DFT results

crystal & space group & method & result \\
\hline
ScPd₂Si₂ & No. 139 & SevenNet-l3i5 (machine-learned potential) & unit cell volume (10 atoms) 164.2 Å³ \\
Ba₃SrIr₂O₈ & No. 38 & PBEsol & volume of the conventional unit cell 411.3 Å³; number of atoms in the cell 28; volume per atom 14.69 Å³ \\
KLuF₄ & No. 88 & PBE & cell volume V 378.5 Å³; number of formula units Z 4 \\
YSc₆Rh₂ & No. 15 & PBE & unit cell volume (36 atoms) 820.8 Å³; volume per atom 22.80 Å³ \\
Pb₄MgO₅ & No. 82 & r2SCAN+rVV10 & volume of the conventional unit cell (Z = 2) 364.4 Å³ \\
MnBO3 & R-3c & r2SCAN & volume of the conventional unit cell (hexagonal axes, Z = 6) 269.3 Å³ \\
SrMnSb2 & Imm2 & r2SCAN+rVV10 & cell volume V (16 atoms) 448.2 Å³ \\
Sc₂InYN₄ & No. 99 & LDA & cell volume V (8 atoms) 96.15 Å³ \\
Hg4Te3Se & P-43m & PET-MAD-S 1.6 (machine-learned potential) & unit-cell volume 272.8 Å³; number of atoms in the cell 8 \\
Hf₄Ga₂S & No. 12 & PBEsol & cell volume (Z = 2) 257.4 Å³ \\
LiNiP & No. 129 & BLYP & conventional cell volume 86.18 Å³; number of formula units Z 2 \\
MgAuIn & No. 189 & r2SCAN & volume of the conventional unit cell (9 atoms) 181.9 Å³ \\
Ba₃SiS₅ & No. 140 & PBE & volume of the unit cell 983.9 Å³; number of atoms in the cell 36 \\
Cs₂AgLaCl₆ & No. 225 & PET-OMat-S (machine-learned potential) & unit cell volume (40 atoms) 1365 Å³ \\
Lu₂Si₂O₇ & No. 227 & PBEsol & unit cell volume 859.2 Å³; number of atoms in the cell 88 \\
Mn₂FeGa & No. 44 & r2SCAN & unit cell volume (8 atoms) 104.1 Å³ \\